DFT results

- UP2S7 (Fddd): r²SCAN+rVV10 principal component of the electric field gradient at the phosphorus site -2.82 ×10²¹ V/m², (V_xx − V_yy)/V_zz at the P site 0.93
- TaNiRh (#194): DFT-r2SCAN L* 75, CIE 1976 a* coordinate -1, color parameter b* -5, CIELAB chroma C* 5
- AuIrS2 (P63/mmc): DFT-r2SCAN ε(0) 11
- La2MgO2Se2 (#115): r²SCAN+U ΔSCF, scaled to measurement estimated energy of the first Ce³⁺ 4f–5d absorption band 2.85 eV
- ScRh3 contact on CdZnTe2(001): DFT-r2SCAN γ_int 0.18 J m⁻²
- CsLi2Br3 (#60): r²SCAN+rVV10 Li–Br nearest-neighbor distance 2.45 angstrom, Cs–Br nearest-neighbor distance 3.72 angstrom
- EuMoO4F (#14): r²SCAN and HSE06 wavenumber of the highest-lying longitudinal polar phonon 990 1/cm
- KBaCrCl6 (#163): r²SCAN+U+rVV10 effective mass of holes in the a–b plane 20 m₀, hole mass parallel to the c-axis 8.3 m₀